Simulation summary

formula, space group, case, functional, calculated widest gap near the Fermi level [eV], calculated gap between filled and empty levels [eV]
rhombohedral NaN3, No. 166, "point defect P_N (4-fold site), 1 out of 39", HSE06, 3.947, 3.947